Computed values

Pd3RuTe6 [Cm] was studied in MACE-MPA-0 (machine-learned potential), where its cell volume equals 497.8 Å³, its number of atoms in the cell equals 20 and its volume per atom equals 24.89 Å³.

Within r2SCAN+rVV10, K2CuNbSe4 [Fddd] is found to have a cell volume (Z = 8) of 1818 Å³ and a volume per atom of 28.40 Å³.

SnP2O6F2 [P-3] was studied in rev-vdW-DF2, where its cell volume (Z = 1) equals 148.4 Å³.

Within r2SCAN, SrCO3 [R32] is found to have a cell volume (hexagonal axes) of 218.1 Å³ and a number of formula units Z of 3.

Mn3FeCo2 [P4/mmm] was studied in MACE-MPA-0 (machine-learned potential), where its cell volume (Z = 1) equals 70.61 Å³.

Within r2SCAN+rVV10, CaPtSi2 [P63/mmc] is found to have a cell volume (Z = 2) of 146.8 Å³.

Within r2SCAN, rock salt NaCl [Fm-3m] is found to have a cell volume of 175.0 Å³, a number of atoms in the cell of 8 and a volume per atom of 21.88 Å³.

MnTcBr6 [P-31m] was studied in r2SCAN+U+rVV10, where its cell volume (Z = 1) equals 233.4 Å³.

Within LDA, TlK4CuO2S [P4/mmm] is found to have a cell volume of 225.2 Å³, a number of atoms in the cell of 9 and a volume per atom of 25.03 Å³.

Within PBE+D3(BJ), InGa3Te4 [P3m1] is found to have a cell volume of 497.1 Å³ and a number of formula units Z of 2.

NaInTe2 [P-3m1] was studied in r2SCAN, where its cell volume equals 121.3 Å³ and its number of atoms in the cell equals 4.

PrCo5P3 [Cmcm] was studied in PBE, where its cell volume (36 atoms) equals 471.6 Å³ and its volume per atom equals 13.10 Å³.